compound; space group; method; density [g/cm³]; energy above competing phases [meV/atom]; expt.
S2N2; P21/c; rev-vdW-DF2; 2.35; 674; density = 2.3106 g/cm³ (296 K, density gradient column)